Computed values

Cr2Ta4Ge3C3 in C2/c, No. 15 | DFT (r2SCAN) | N_5d(EF) of Ta in states/(eV·Ta atom) 0.50 | N_3d(EF) of Cr in states/(eV·Cr atom) 0.97 | N_4s(EF) of Ge in states/(eV·Ge atom) 0.029 | N_4p(EF) of Ge in states/(eV·Ge atom) 0.26 | N_2p(EF) of C in states/(eV·C atom) 0.094
PdRh2RuLa8 in P2/m, No. 10 | DFT (r2SCAN) | N_5d(EF) of La in states/(eV·La atom) 1.00 | N_4f(EF) of La in states/(eV·La atom) 0.097 | N_4d(EF) of Ru in states/(eV·Ru atom) 0.18 | N_4d(EF) of Rh in states/(eV·Rh atom) 0.14 | N_4d(EF) of Pd in states/(eV·Pd atom) 0.085
Heusler Co2MnGa in Fm-3m | DFT (r2SCAN) | N_3d(EF) of Co in states/(eV·Co atom) 0.77 | N_3d(EF) of Mn in states/(eV·Mn atom) 0.55 | N_4s(EF) of Ga in states/(eV·Ga atom) 0.016 | N_4p(EF) of Ga in states/(eV·Ga atom) 0.16
Rh4CaGe6 in I-42m, No. 121 | DFT (r2SCAN) | N_3d(EF) of Ca in states/(eV·Ca atom) 0.10 | N_4d(EF) of Rh in states/(eV·Rh atom) 0.17 | N_4s(EF) of Ge in states/(eV·Ge atom) 0.018 | N_4p(EF) of Ge in states/(eV·Ge atom) 0.15
SrPd9Ga3 in C2/m | DFT (r2SCAN) | N_4d(EF) of Sr in states/(eV·Sr atom) 0.22 | N_4d(EF) of Pd in states/(eV·Pd atom) 0.30 | N_4s(EF) of Ga in states/(eV·Ga atom) 0.071 | N_4p(EF) of Ga in states/(eV·Ga atom) 0.34
CoTiP in Pnma, No. 62 | DFT (r2SCAN) | N_3d(EF) of Ti in states/(eV·Ti atom) 0.20 | N_3d(EF) of Co in states/(eV·Co atom) 0.27 | N_3p(EF) of P in states/(eV·P atom) 0.028
La4GeAsS2 in P2/m | r²SCAN+rVV10 | N_3p(EF) of S in states/(eV·S atom) 0.042
Y2Nb2C3 in C2/m | DFT (r2SCAN) | N_4d(EF) of Y in states/(eV·Y atom) 0.47 | N_4d(EF) of Nb in states/(eV·Nb atom) 0.70 | N_2p(EF) of C in states/(eV·C atom) 0.12